DFT results

compound & space group & theory & reflectivity at 450 nm [%] & reflectivity at 550 nm [%] & reflectivity at 633 nm [%] & reflectivity at 650 nm [%] \\
\hline
VRhAu & Cmcm & DFT-r2SCAN & 61 & 61 & 63 & 62 \\
Ca3Cu7Ge4 & Imm2 & DFT-r2SCAN & 52 & 51 & 54 & 55 \\
AgAuGa4 & P4/mmm & DFT-r2SCAN & 81 & 74 & 63 & 61 \\
BaPt2Ga5 & Immm & DFT-r2SCAN & 52 & 64 & 67 & 66 \\
Cr2B3 & Cmcm & DFT-r2SCAN & 50 & 53 & 56 & 56 \\
Y2Pt6CuB & R-3m & DFT-r2SCAN & 52 & 59 & 55 & 55 \\
Cr4InAlC2 & P-6m2 & DFT-r2SCAN & 43 & 51 & 53 & 52 \\
NbPdCu2 & Pmmn & DFT-r2SCAN & 53 & 55 & 57 & 57 \\
Pt2AgIn & Cmmm & DFT-r2SCAN & 51 & 56 & 60 & 60 \\
Hf2InAl & P4/mmm & DFT-r2SCAN & 48 & 47 & 49 & 50 \\
ZrPtZn11 & C2/m & DFT-r2SCAN & 51 & 54 & 59 & 60 \\
YbAu2Si2 & I4/mmm & DFT-r2SCAN & 49 & 44 & 42 & 43 \\
LaPd6Al & P4/mmm & DFT-r2SCAN & 51 & 56 & 57 & 57 \\
TmFe4B & P6/mmm & DFT-r2SCAN & 54 & 57 & 59 & 59 \\
Sc2TeS & R3m & DFT-r2SCAN & 31 & 35 & 44 & 45 \\
Ca4PdZn & P4/mmm & DFT-r2SCAN & 44 & 69 & 72 & 72 \\
CaCu2Ga2 & P4/nmm & DFT-r2SCAN & 68 & 76 & 75 & 74 \\
Sc3Ni3Zn8 & Immm & DFT-r2SCAN & 53 & 61 & 66 & 67 \\
La3Ge3Si & Imm2 & DFT-r2SCAN & 43 & 41 & 44 & 45 \\
YAu4Ga & P2/m & DFT-r2SCAN & 60 & 69 & 71 & 72 \\
Cu5Au2 & C2/m & DFT-r2SCAN & 54 & 64 & 68 & 70 \\
ScMgNiRu & F-43m & DFT-r2SCAN & 41 & 46 & 60 & 60 \\
Au4Al2Sn & R-3m & DFT-r2SCAN & 78 & 80 & 78 & 78 \\
Ta4Cr & I4/m & DFT-r2SCAN & 53 & 51 & 53 & 54 \\
Zr2CuAl & P4/mmm & DFT-r2SCAN & 49 & 52 & 60 & 61 \\
MgAg4Bi & F-43m & DFT-r2SCAN & 58 & 66 & 65 & 64 \\
Mn3Ru4Ga & Pmmm & DFT-r2SCAN & 59 & 55 & 56 & 56 \\
CaAgSn & P-6m2 & DFT-r2SCAN & 57 & 49 & 47 & 48 \\
Sc3Pd4Ga & P4/mmm & DFT-r2SCAN & 31 & 36 & 55 & 61 \\
EuPd3S4 & Pm-3n & DFT-r2SCAN & 40 & 41 & 44 & 44 \\
SrRh2Ga2 & P4/nmm & DFT-r2SCAN & 55 & 58 & 61 & 61 \\
Ba2CrH6 & Fm-3m & DFT-r2SCAN & 7 & 7 & 3 & 3 \\